Q: What does LDA give for TiCu2 in P6/mmm?
A: The minimum optical phonon frequency ω_min at the Γ point (imaginary modes negative) is 80.23 cm-1.

Task: estimate the r2SCAN result for intermetallic FeNi9Sn2 in P4/mmm, no. 123.
Answer: worst-axis ρ_0λ 32.4 ×10⁻¹⁶ Ω m² and spin polarization of the current 66 %

Q: What does r2SCAN give for NaAgSiF6 in P312, no. 149?
A: The effective hole mass parallel to the ab plane is 17 m0 and the hole eff. mass (c direction) is 49 m0.

Q: What does r2SCAN give for substitutional bismuth on the lead site (BiPb) in lead iron niobium oxide (Pb2FeNbO6) in I4/mmm, no. 139 (1 out of 6) (remark: not the ground state)?
A: The D(E) averaged from about 0.4 eV below to about 0.4 eV above E_F is 0.179 states/eV per atom, the spin polarization near the Fermi level is -98.40 %, the total spin magnetic moment of the cell is 14 μB and the maximum local spin moment is 3.954 μB.

Q: What does PBEsol+U give for Ag2MnSeO6 in R3, no. 146 (moments aligned ↑↑↓)?
A: The computed E_g is 0.36 eV.

Q: What does HSE06+BSE give for ilmenite NaNbO3?
A: The E_B of the lowest-lying direct exciton is 1.266 eV, the E_X (lowest bright state) is 4.564 eV and the n(589 nm) with excitonic effects is 2.118.

Task: estimate the r2SCAN result for intermetallic Sr2Rh2Cd in Immm, no. 71.
Answer: average volume per atom 24.0 Å³/atom

Task: estimate the r²SCAN+rVV10 result for TlCe2S6 in Immm.
Answer: formation energy per atom -1.50 eV per atom